trigonal Ca10(PO4)6Se (P-3, no. 147), p-type transport by r2SCAN + spin-orbit coupling (remark: The holes are so heavy that they may hop rather than move in bands, which the calculation assumes) -> thermoelectric power at 600 K and a carrier density of 1e+18 cm⁻³ 716 μV K⁻¹, thermoelectric power at 600 K and a carrier density of 1e+19 cm⁻³ 518 μV K⁻¹, thermoelectric power at 600 K and a carrier density of 1e+20 cm⁻³ 318 μV K⁻¹, thermoelectric power at 600 K and a carrier density of 1e+21 cm⁻³ 109 μV K⁻¹
monoclinic Li2SnO3 (C2/c, no. 15), electrons as charge carriers by HSE06 + spin-orbit coupling -> thermoelectric power at 600 K and a carrier density of 1e+18 cm⁻³ -479 μV K⁻¹, thermoelectric power at 600 K and a carrier density of 1e+19 cm⁻³ -284 μV K⁻¹, thermoelectric power at 600 K and a carrier density of 1e+20 cm⁻³ -114 μV K⁻¹
tetragonal K3PdH5 (P4/mbm, no. 127), electrons as charge carriers by HSE06 + spin-orbit coupling -> thermoelectric power at 600 K and a carrier density of 1e+18 cm⁻³ -678 μV K⁻¹, thermoelectric power at 600 K and a carrier density of 1e+19 cm⁻³ -481 μV K⁻¹, thermoelectric power at 600 K and a carrier density of 1e+20 cm⁻³ -291 μV K⁻¹, thermoelectric power at 600 K and a carrier density of 1e+21 cm⁻³ -135 μV K⁻¹
tetragonal TmBi2O4Cl (P4/mmm, no. 123), electrons as charge carriers by HSE -> thermoelectric power at 600 K and a carrier density of 1e+18 cm⁻³ -424 μV K⁻¹, thermoelectric power at 600 K and a carrier density of 1e+19 cm⁻³ -232 μV K⁻¹, thermoelectric power at 600 K and a carrier density of 1e+20 cm⁻³ -81 μV K⁻¹
LiAg3O2 (Ibam), electrons by r2SCAN + spin-orbit coupling (remark: The undoped crystal's own electrons and holes change the coefficient by 10 μV/K or more up to 10¹⁸ per cm³ at 900 K, and the second set's often at heavier doping and lower temperature too. Those values hang on the gap, and on giving electrons and holes the same relaxation time. r2SCAN usually makes a gap too narrow. HSE06 gives these bands a gap of 1.83 eV) -> thermoelectric power at 600 K and a carrier density of 1e+18 cm⁻³ -599 μV K⁻¹, thermoelectric power at 600 K and a carrier density of 1e+19 cm⁻³ -401 μV K⁻¹, thermoelectric power at 600 K and a carrier density of 1e+20 cm⁻³ -210 μV K⁻¹, thermoelectric power at 600 K and a carrier density of 1e+21 cm⁻³ -66 μV K⁻¹
tetragonal Nb2Co2GaBi (I-42d, no. 122), p-type transport by HSE06 + spin-orbit coupling -> thermoelectric power at 600 K and a carrier density of 1e+18 cm⁻³ 699 μV K⁻¹, thermoelectric power at 600 K and a carrier density of 1e+19 cm⁻³ 503 μV K⁻¹, thermoelectric power at 600 K and a carrier density of 1e+20 cm⁻³ 318 μV K⁻¹, thermoelectric power at 600 K and a carrier density of 1e+21 cm⁻³ 175 μV K⁻¹
monoclinic Rb2Bi2(SeO3)3F2 (Cm, no. 8), p-type transport by HSE06 + spin-orbit coupling -> thermoelectric power at 600 K and a carrier density of 1e+18 cm⁻³ 711 μV K⁻¹, thermoelectric power at 600 K and a carrier density of 1e+19 cm⁻³ 513 μV K⁻¹, thermoelectric power at 600 K and a carrier density of 1e+20 cm⁻³ 314 μV K⁻¹, thermoelectric power at 600 K and a carrier density of 1e+21 cm⁻³ 116 μV K⁻¹
triclinic KSn(SO4)F (P-1, no. 2), p-type transport by HSE06 + spin-orbit coupling -> thermoelectric power at 600 K and a carrier density of 1e+18 cm⁻³ 634 μV K⁻¹, thermoelectric power at 600 K and a carrier density of 1e+19 cm⁻³ 437 μV K⁻¹, thermoelectric power at 600 K and a carrier density of 1e+20 cm⁻³ 244 μV K⁻¹, thermoelectric power at 600 K and a carrier density of 1e+21 cm⁻³ 88 μV K⁻¹
1:2 ordered perovskite Ba3MgNb2O9, electrons as charge carriers by HSE06 + spin-orbit coupling -> thermoelectric power at 600 K and a carrier density of 1e+18 cm⁻³ -678 μV K⁻¹, thermoelectric power at 600 K and a carrier density of 1e+19 cm⁻³ -482 μV K⁻¹, thermoelectric power at 600 K and a carrier density of 1e+20 cm⁻³ -300 μV K⁻¹, thermoelectric power at 600 K and a carrier density of 1e+21 cm⁻³ -150 μV K⁻¹
tetragonal SrC2 (I4/mmm, no. 139), p-type transport by r2SCAN + spin-orbit coupling -> thermoelectric power at 600 K and a carrier density of 1e+18 cm⁻³ 805 μV K⁻¹, thermoelectric power at 600 K and a carrier density of 1e+19 cm⁻³ 607 μV K⁻¹, thermoelectric power at 600 K and a carrier density of 1e+20 cm⁻³ 410 μV K⁻¹, thermoelectric power at 600 K and a carrier density of 1e+21 cm⁻³ 223 μV K⁻¹
Te (R-3), holes by HSE06 + spin-orbit coupling -> thermoelectric power at 600 K and a carrier density of 1e+18 cm⁻³ 664 μV K⁻¹, thermoelectric power at 600 K and a carrier density of 1e+19 cm⁻³ 475 μV K⁻¹, thermoelectric power at 600 K and a carrier density of 1e+20 cm⁻³ 284 μV K⁻¹, thermoelectric power at 600 K and a carrier density of 1e+21 cm⁻³ 116 μV K⁻¹
monoclinic Cu2Al2TeSe3 (C2, no. 5), p-type transport by HSE06 + spin-orbit coupling -> thermoelectric power at 600 K and a carrier density of 1e+18 cm⁻³ 625 μV K⁻¹, thermoelectric power at 600 K and a carrier density of 1e+19 cm⁻³ 429 μV K⁻¹, thermoelectric power at 600 K and a carrier density of 1e+20 cm⁻³ 250 μV K⁻¹, thermoelectric power at 600 K and a carrier density of 1e+21 cm⁻³ 120 μV K⁻¹
rock salt CsBr (Fm-3m, no. 225), electrons as charge carriers by HSE06 + spin-orbit coupling -> thermoelectric power at 600 K and a carrier density of 1e+18 cm⁻³ -458 μV K⁻¹, thermoelectric power at 600 K and a carrier density of 1e+19 cm⁻³ -264 μV K⁻¹, thermoelectric power at 600 K and a carrier density of 1e+20 cm⁻³ -101 μV K⁻¹
orthorhombic KNOF2 (Pnma, no. 62), p-type transport by r2SCAN + spin-orbit coupling (remark: The holes are so heavy that they may hop rather than move in bands, which the calculation assumes) -> thermoelectric power at 600 K and a carrier density of 1e+18 cm⁻³ 899 μV K⁻¹, thermoelectric power at 600 K and a carrier density of 1e+19 cm⁻³ 701 μV K⁻¹, thermoelectric power at 600 K and a carrier density of 1e+20 cm⁻³ 502 μV K⁻¹, thermoelectric power at 600 K and a carrier density of 1e+21 cm⁻³ 302 μV K⁻¹
monoclinic La2GaAlO6 (C2/m, no. 12), electrons as charge carriers by r2SCAN + spin-orbit coupling -> thermoelectric power at 600 K and a carrier density of 1e+18 cm⁻³ -543 μV K⁻¹, thermoelectric power at 600 K and a carrier density of 1e+19 cm⁻³ -346 μV K⁻¹, thermoelectric power at 600 K and a carrier density of 1e+20 cm⁻³ -163 μV K⁻¹, thermoelectric power at 600 K and a carrier density of 1e+21 cm⁻³ -44 μV K⁻¹
monoclinic ordered Ga0.75Al0.25N (Pm, no. 6), electrons as charge carriers by HSE06 + spin-orbit coupling -> thermoelectric power at 600 K and a carrier density of 1e+18 cm⁻³ -398 μV K⁻¹, thermoelectric power at 600 K and a carrier density of 1e+19 cm⁻³ -208 μV K⁻¹, thermoelectric power at 600 K and a carrier density of 1e+20 cm⁻³ -68 μV K⁻¹